According to DFT-r2SCAN, HfZrNi4Si4 [Cmme] (2 + 2 superlattice) has a mean bond length at the Zr site for 16-fold coordination of 2.969 Å.